Simulation summary

formula	symmetry	case	functional	remark	result
ZnPd(NH3)4(C2O4)2·4H2O	I222, no. 23	-	DFT-HSE06	-	calculated Eg^dir 5.12 eV; calculated band gap including spin-orbit coupling 5.02 eV
mercurous nitrite	P21/c, no. 14	-	DFT-HSE06	-	calculated Eg^dir 3.32 eV; calculated band gap including spin-orbit coupling 3.22 eV; calculated min. direct gap (incl. SOC) 3.30 eV
Hg3AsS4Br	P63mc, no. 186	at the r2SCAN geometry	DD-r2SCANH with spin-orbit coupling	-	calculated Eg^dir 2.87 eV
RbGdMnTe3	Cmcm, no. 63	-	DFT-HSE06	-	calculated Eg^dir 2.31 eV; calculated band gap including spin-orbit coupling 2.00 eV
TbAg3(CN)6·3H2O	P63/mcm, no. 193	-	r2SCAN+rVV10	4f levels left out	calculated Eg^dir 2.40 eV
BeSb2O6	P42/mnm, no. 136	-	DFT-HSE06	-	calculated Eg^dir 3.46 eV; calculated band gap including spin-orbit coupling 3.47 eV; calculated min. direct gap (incl. SOC) 3.47 eV
diamond-cubic Ge	Fd-3m	-	DFT-HSE06	-	calculated Eg^dir 0.77 eV
HgCdCl2	R-3m, no. 166	-	DFT-HSE06	-	calculated Eg^dir 2.92 eV; calculated band gap including spin-orbit coupling 1.74 eV; calculated min. direct gap (incl. SOC) 2.85 eV